DFT results

r²SCAN gives TaRu3 (Fm-3m) a cell volume V (16 atoms) of 242.6 Å³.

PBEsol+D3(BJ) gives AsBeNa (P4/nmm, tetragonal) a volume of the conventional unit cell (6 atoms) of 97.33 Å³.

r²SCAN gives CaPTeY (R3m, rhombohedral) a cell volume V (hexagonal axes, Z = 3) of 328.7 Å³.

GGA-PBE predicts that LiNbO3-type ZnSnO3 (R3c) has a volume of the conventional unit cell (hexagonal axes, Z = 6) of 357.4 Å³.

r²SCAN+rVV10 predicts that BrClSr2Te (C2/m, monoclinic) has a unit cell volume of 759.8 Å³ and a number of atoms in the cell of 20.

GGA-PBE predicts that vacancy-ordered double perovskite K2PtBr6 (Fm-3m) has a unit cell volume (Z = 4) of 1183 Å³.

r²SCAN predicts that C5HfZr4 (I4/mmm, tetragonal) has a cell volume V of 259.2 Å³ and a number of formula units Z of 2.

GGA-PBE gives La2CuO4 (Cmce) a unit cell volume of 392.1 Å³ and a number of formula units Z of 4.

HSE06 gives CdMgSeTe (Cc, monoclinic) a unit cell volume of 494.2 Å³ and a number of formula units Z of 4.

GGA-PBE gives CTaW (C2/m, monoclinic) a unit cell volume of 159.2 Å³, a number of atoms in the cell of 12 and a volume per atom of 13.27 Å³.

SOGGA gives Co3Ir2PtTi2 (C2/m, monoclinic) a unit cell volume of 203.6 Å³ and a number of atoms in the cell of 16.

GGA-PBEsol predicts that LaPdAlGaGe (C2) (remark: doubtful: it relaxed to a cell whose proportions differ from the given one's by over 8%) has a cell volume V (Z = 2) of 192.6 Å³.